Computed values

[GGA-PBEsol] Mo6CoCu (space group Pm-3): ΔE_f = 0.09 eV per atom
[r²SCAN] In4Mg6Ca (space group P-6m2, hexagonal): ΔE_f = -0.19 eV per atom
[r²SCAN] Ni12O13 (space group R-3, rhombohedral): ΔE_f = -1.12 eV per atom
[r²SCAN+U+rVV10] MnFeO3H (space group Pna21, orthorhombic): ΔE_f = -1.66 eV per atom
[DFT-LDA] MgIn2GeN4 (space group Pmm2) (remark: doubtful: it includes the strain energy of another functional's geometry): ΔE_f = -0.41 eV per atom
[PET-OMAD-S+D3(BJ) (machine-learned potential)] ZnHgCaS3 (space group P3m1, trigonal): ΔE_f = -0.96 eV per atom
[r²SCAN] NiLa4 (space group I4/m, tetragonal): ΔE_f = -0.08 eV per atom
[mBEEF] AlGaCu2O2Se2 (space group C2, monoclinic) (remark: doubtful: it includes the strain energy of another functional's geometry): ΔE_f = -1.06 eV per atom
[PET-OMat-S (machine-learned potential)] Sc2RuCo (space group P4/mmm): ΔE_f = -0.44 eV per atom
[r²SCAN-L] CoMnSe2 (space group P-4m2, tetragonal) (remark: doubtful: it includes the strain energy of another functional's geometry): ΔE_f = -0.41 eV per atom
[r²SCAN] AuCoNb2 (space group P4/mmm, tetragonal): ΔE_f = -0.13 eV per atom
[r²SCAN] CuAl2-type iron distannide: ΔE_f = 0.12 eV per atom